{"formula": "C8H10Br3NO8Pb", "sg": "P-1", "xc": "r²SCAN+rVV10", "electron band mass [m0]": 2.00}
{"formula": "Be4Cd2OSTe4", "sg": "#5", "xc": "AK13", "electron band mass [m0]": 0.46}
{"formula": "CdPb4Se2Te3", "sg": "#12", "xc": "BEEF-vdW", "electron band mass [m0]": 0.19}
{"formula": "B2BiKO6", "sg": "#148", "xc": "r2SCAN meta-GGA", "electron band mass [m0]": 1.07}
{"formula": "CrF3O", "sg": "#76", "xc": "r²SCAN+U", "electron band mass [m0]": 9.90}
{"formula": "CaMn2O14P4", "sg": "#1", "xc": "r²SCAN+U", "electron band mass [m0]": 2.00}
{"formula": "Cd2SSe3Zn2", "sg": "#156", "xc": "DFT-LDA", "electron band mass [m0]": 0.07}
{"formula": "Mg3Nb2O8", "sg": "C2/m", "xc": "r2SCAN meta-GGA", "electron band mass [m0]": 4.30}
{"formula": "SnHg3S4", "sg": "P-43m", "case": "-1% biaxial strain in the (001) plane", "xc": "DFT (PBEsol)", "remark": "doubtful: the gap is so narrow that the bands may be inverted", "electron band mass [m0]": 0.29}
{"formula": "layered CoLiO2", "xc": "r²SCAN+U", "electron band mass [m0]": 1.80}
{"formula": "Ga2InN6Sc3", "sg": "#38", "case": "(001) biaxial strain, ε = -2%", "xc": "DFT (PBEsol)", "electron band mass [m0]": 0.11}
{"formula": "GeLi4N6SnSr3", "sg": "#8", "xc": "r2SCAN meta-GGA", "electron band mass [m0]": 0.30}
{"formula": "CaSi4O4", "sg": "I41/amd", "xc": "BEEF-vdW", "electron band mass [m0]": 1.27}
{"formula": "DyMoO6Pa", "sg": "#102", "xc": "r2SCAN meta-GGA", "electron band mass [m0]": 12.00}
{"formula": "InLiO2", "sg": "#166", "xc": "HSE06 hybrid DFT", "electron band mass [m0]": 0.34}
{"formula": "Cs2Er2NpSe6", "sg": "#12", "xc": "r²SCAN+rVV10", "electron band mass [m0]": 5.00}
{"formula": "Bi2Fe2O9PbTi", "sg": "#35", "xc": "r²SCAN+U", "electron band mass [m0]": 0.88}
{"formula": "Ag2Se", "sg": "#63", "measured": "Ag2Se (P212121): electron mass = 0.19 m_e (in equilibrium with silver)", "xc": "r2SCAN meta-GGA", "electron band mass [m0]": 0.29}
{"formula": "MgO6TeZn2", "sg": "#15", "xc": "r2SCAN meta-GGA", "electron band mass [m0]": 0.33}
{"formula": "Mg7O8Sn", "sg": "#166", "xc": "LMBJ", "remark": "doubtful: the gap is so narrow that the bands may be inverted", "electron band mass [m0]": 0.50}
{"formula": "Li2MnS2", "sg": "Ibam", "xc": "r2SCAN meta-GGA", "electron band mass [m0]": 2.20}
{"formula": "BaC3Ca2N6", "sg": "#12", "xc": "DFT (PBEsol)", "electron band mass [m0]": 0.59}
{"formula": "InN4Sc2Y", "sg": "#65", "xc": "r2SCAN meta-GGA", "electron band mass [m0]": 0.34}
{"formula": "BeLiSb", "sg": "#186", "xc": "r2SCAN meta-GGA", "electron band mass [m0]": 0.36}
{"formula": "Ag2HgS2SiTe2", "sg": "#42", "xc": "r2SCAN meta-GGA", "remark": "doubtful", "electron band mass [m0]": 0.21}
{"formula": "Sr3Ga3Ge2SbO14", "sg": "P321", "xc": "r2SCAN meta-GGA", "electron band mass [m0]": 0.40}
{"formula": "CaBeF4", "sg": "I41/a", "xc": "r2SCAN meta-GGA", "electron band mass [m0]": 0.58}
{"formula": "Br6RbTa", "sg": "#166", "case": "at the lattice parameters of RbTaCl6", "xc": "DFT-LDA", "electron band mass [m0]": 1.04}
{"formula": "FH2Na3", "sg": "#71", "xc": "HSE06 hybrid DFT", "electron band mass [m0]": 0.52}
{"formula": "NdO4Sm", "sg": "#8", "xc": "r2SCAN meta-GGA", "electron band mass [m0]": 0.99}
{"formula": "I3PbTl", "sg": "#63", "case": "+3.6% equibiaxial strain in (001), other strain components zero", "xc": "DFT (PBEsol)", "electron band mass [m0]": 0.36}
{"formula": "O8PuSc2Y", "sg": "#65", "xc": "r2SCAN meta-GGA", "electron band mass [m0]": 15.00}